Computed values

At the PBEsol level, TaAl$_{2}$ [P4/mmm, tetragonal] shows a unit cell volume of 62.55 Å³ and a number of formula units Z of 1. According to r²SCAN+rVV10, BiAs$_{3}$O$_{6}$ [P2$_{1}$2$_{1}$2, orthorhombic] has a unit cell volume of 630.0 Å³ and a number of atoms in the cell of 40. At the r²SCAN+rVV10 level, FrK$_{2}$At$_{3}$ [P$\bar{3}$m1, trigonal] shows a unit cell volume (6 atoms) of 308.5 Å³. At the SevenNet-0 (machine-learned potential) level, SrAl$_{2}$TiO$_{6}$ [R32, rhombohedral] shows a unit cell volume (hexagonal axes, 30 atoms) of 311.8 Å³. At the PBEsol level, HfTiO$_{4}$ [I4$_{1}$md, tetragonal] shows a unit cell volume (24 atoms) of 273.6 Å³ and a volume per atom of 11.40 Å³. At the mBEEF level, PbSn$_{5}$Se$_{6}$ [C2/m, monoclinic] shows a unit cell volume of 661.3 Å³ and a number of atoms in the cell of 24. At the r2SCAN level, Zn2TeS [I-42d] shows a unit cell volume of 379.4 Å³ and a number of formula units Z of 4. According to BEEF-vdW, wurtzite AlN [P63mc] has a unit cell volume (Z = 2) of 42.60 Å³. According to r2SCAN, MoWTi2Si2Ge6 [C2] has a unit cell volume (24 atoms) of 361.0 Å³. According to r2SCAN, Tb$_{3}$CuAl$_{3}$Ge$_{2}$ [P$\bar{6}$2m, hexagonal] has a unit cell volume of 176.9 Å³, a number of formula units Z of 1 and a volume per atom of 19.66 Å³. According to PBE+U, Ag$_{2}$MnO$_{3}$ [Cmc2$_{1}$, orthorhombic] has a unit cell volume of 357.4 Å³ and a number of atoms in the cell of 24. At the rev-vdW-DF2 level, CuWS$_{4}$ [C2/c, monoclinic] shows a unit cell volume of 485.1 Å³ and a number of formula units Z of 4.